Ti3Sn (No. 221), uniaxial strain ∥ [111]: +1%, transverse dimensions constant; HSE06 (remark: doubtful); Fermi velocity averaged over the Fermi surface 2.226 10⁵ m/s